DFT results

Compound & Symmetry & Case & Theory & V_cryst (AIMD, 600 K) [Å3/atom] \\
\hline
Rb₁₄Si₄Te₃F₂₄ & R3 & temperature: 600, phases: crystal & DFT (r2SCAN) & 25.78 \\